Computed values

Within r2SCAN+U+V, orthorhombic F7FeKRu (Imma) (element: Fe) is found to have a mean U by linear response in r2SCAN of 4.83 eV and a mean V to the ligands by linear response in r2SCAN of 1.00 eV. monoclinic Co2Ga2S5 (C2) (element: Co) was studied in r2SCAN+U+V, where its mean U by linear response in r2SCAN equals 6.27 eV and its mean V to the ligands by linear response in r2SCAN equals 0.52 eV. Within r2SCAN+U+V, tetragonal vanadium(III) oxyfluoride (P4_12_12) (element: V) is found to have a mean U by linear response in r2SCAN of 6.10 eV and a mean V to the ligands by linear response in r2SCAN of 1.39 eV. LiMnBr3 (P6322) (element: Mn) was studied in r2SCAN+U+V, where its mean U by linear response in r2SCAN equals 4.45 eV and its mean V to the ligands by linear response in r2SCAN equals 0.05 eV.